DFT results

Task: estimate the r2SCAN meta-GGA result for half-Heusler HoPdBi.
Answer: cell volume V 303.4 Å³, number of formula units Z 4 and volume per atom 25.28 Å³

Q: What does CHGNet 0.3.0 (machine-learned potential) give for orthorhombic MoFe2B4 (space group Immm)?
A: The cell volume V (Z = 2) is 116.5 Å³.

Q: What does r2SCAN meta-GGA give for cubic MgHfIrGa (space group F-43m)?
A: The cell volume V (16 atoms) is 258.6 Å³ and the volume per atom is 16.17 Å³.

Q: What does DFT (PBEsol) give for Ba4Rh2AuZn (space group P-6m2)?
A: The cell volume V is 287.5 Å³ and the number of atoms in the cell is 8.

Q: What does r2SCAN meta-GGA give for tetragonal TlFeOF2 (space group P4/mmm)?
A: The cell volume V (Z = 1) is 67.80 Å³.

Task: estimate the GAM result for orthorhombic NaIn2I3 (space group Immm).
Answer: cell volume V 538.4 Å³ and number of atoms in the cell 12

Q: What does PET-OMAD-S (machine-learned potential) give for Ir4Bi4Se3S (space group R3)?
A: The cell volume V (hexagonal axes) is 734.5 Å³, the number of formula units Z is 3 and the volume per atom is 20.40 Å³.

Q: What does DFT (PBE) give for orthorhombic ScSbTe (space group Cmcm)?
A: The cell volume V (Z = 4) is 365.5 Å³.

Task: estimate the BEEF-vdW result for monoclinic InAlTe3 (space group C2/m).
Answer: cell volume V 731.2 Å³ and number of atoms in the cell 20

Q: What does DFT-LDA give for rhombohedral BiSbSe3 (space group R3m)?
A: The cell volume V (hexagonal axes, Z = 3) is 396.1 Å³ and the volume per atom is 26.41 Å³.

Task: estimate the PET-OMat-S (machine-learned potential) result for rhombohedral Pt2Cu2Al (space group R-3m).
Answer: cell volume V (hexagonal axes, 15 atoms) 210.9 Å³

Q: What does r2SCAN meta-GGA give for tetragonal CdZnTe2 (space group P-4m2)?
A: The cell volume V is 127.1 Å³, the number of atoms in the cell is 4 and the volume per atom is 31.78 Å³.

Task: estimate the r2SCAN+rVV10 result for monoclinic Cs2LaBr5 (space group P21/m).
Answer: cell volume V 662.4 Å³, number of atoms in the cell 16 and volume per atom 41.40 Å³

Q: What does r2SCAN+rVV10 give for hexagonal SrCuSb (space group P63/mmc)?
A: The cell volume V (Z = 2) is 154.0 Å³.

Q: What does r2SCAN meta-GGA give for monoclinic CaMgSi2O6 (space group C2/c)?
A: The cell volume V (40 atoms) is 497.6 Å³.

Q: What does r2SCAN meta-GGA give for tetragonal MnNi5Al4 (space group P4/mmm)?
A: The cell volume V (Z = 1) is 118.7 Å³.